DFT results

| Crystal | Space group | System | Functional | Remark | Surface energy γ [J m⁻²] |
|---|---|---|---|---|---|
| hexagonal Os₄ErHo(101̄0) surface | P6₃mc, hexagonal | - | r2SCAN+rVV10 | - | 2.70 |
| orthorhombic RuSb(001) surface | Pnma, orthorhombic | Sb-terminated, with Ru beneath | r²SCAN | - | 1.48 |
| tetragonal Ga₂TeSe₂(101) surface | I4₁md, tetragonal | - | r²SCAN | may be polar | 0.47 |
| tetragonal TaTiGe(001) surface | I4/mmm, tetragonal | film 14.1 angstroms in thickness | HSE | doubtful: it includes the strain energy of another functional's geometry | 1.61 |
| tetragonal CuHfSi₂(100) surface | P4/nmm, tetragonal | CuHfSi2-terminated, with CuHfSi2 beneath | r²SCAN | - | 2.09 |
| cubic double perovskite TaYbBa₂O₆(311) surface | - | - | r2SCAN+rVV10 | may be polar | 1.58 |
| SrFe2As2 | I4/mmm | (101) surface, ending in half a plane of Sr over Fe | r²SCAN | - | 1.00 |
| CsAuCl4 | C2/c | (001) surface, ending in half a plane of Cs over Cl | r2SCAN+rVV10 | - | 0.24 |
| LaMoO3 | Pnma | (100) surface | r2SCAN+U | - | 1.48 |
| AgCu2AsTe4 | I-42m | (103) surface | r²SCAN | - | 0.29 |
| orthorhombic FeMn₃(114) surface | Immm, orthorhombic | - | r2SCAN+rVV10 | - | 2.51 |
| monoclinic AuAgK₂S₂(010) surface | C2/m, monoclinic | film 6.3 angstroms in thickness | TM | doubtful: it includes the strain energy of another functional's geometry | 0.27 |
| tetragonal BeZn₂CdTe₄(001) surface | P4̄2m, tetragonal | - | r2SCAN+rVV10 | - | 0.52 |
| hexagonal HfSc(112̄2) surface | P6̄m2, hexagonal | - | r²SCAN | - | 1.73 |
| AgCu2SbTe4 | I-42m | (114) surface | r2SCAN+rVV10 | - | 0.45 |
| tetragonal In₂P₃N₇(201) surface | P4̄2₁m, tetragonal | - | r²SCAN | - | 1.51 |
| monoclinic C₄H₄BrCsN₂O₃(100) surface | P2₁/c, monoclinic | H-terminated, with H and O beneath | r2SCAN+rVV10 | - | 0.20 |
| monoclinic SrSe₂F₁₀(100) surface | C2/c, monoclinic | F-terminated, with F and Se beneath | r2SCAN+rVV10 | - | 0.18 |
| rhombohedral TaBi₃Ba₃O₁₂(134̄1) surface | R3̄m, rhombohedral | - | r²SCAN | - | 0.71 |
| orthorhombic RuLiO₂(301) surface | Pnnm, orthorhombic | terminated by a half-occupied layer of RuLiO2, with RuLiO2 beneath | r²SCAN | - | 1.60 |
| rhombohedral Th₂C(101̄7) surface | R3̄m, rhombohedral | - | r²SCAN | - | 1.03 |
| Na3LaCl6 | R-3 | (11-20) surface, 14.0 Å film | HSE | - | 0.26 |
| Hf2Rh5Ga | Pbam | (031) surface | r²SCAN | - | 2.39 |
| rhombohedral Zn₃Cu₂Rh₂(0001) surface | R3̄m, rhombohedral | film 12.0 angstroms in thickness | HSE | doubtful: it includes the strain energy of another functional's geometry | 1.34 |
| rhombohedral Bi₂Ba₃O₈(112̄0) surface | R3̄m, rhombohedral | - | r²SCAN | - | 0.55 |
| tetragonal CuAu₃(100) surface | I4/mmm, tetragonal | film 9.9 angstroms in thickness | r2SCAN+SOC | doubtful: it includes the strain energy of another functional's geometry | 1.21 |
| orthorhombic EuSi₆(110) surface | Cmcm, orthorhombic | terminated by 2 Si, with 2 Si and Eu beneath | r²SCAN | - | 0.78 |
| cubic Laves phase Pd₂Ca(111) surface | - | terminated by a half-occupied layer of Pd, with Ca beneath | r²SCAN | - | 1.23 |
| CsCl-type AlPd(100) surface | - | terminated by a half-occupied layer of Al, with Pd beneath | r²SCAN | - | 1.90 |
| monoclinic NbTaSnO₆(010) surface | Cm, monoclinic | - | r²SCAN | - | 0.68 |
| tetragonal CdSb₂(321) surface | I4₁22, tetragonal | - | r2SCAN+rVV10 | may be polar | 0.56 |
| tetragonal InScYN₃(100) surface | P4/nmm, tetragonal | film 9.9 angstroms in thickness | PET-MAD-S 1.6 (machine-learned potential) | - | 2.14 |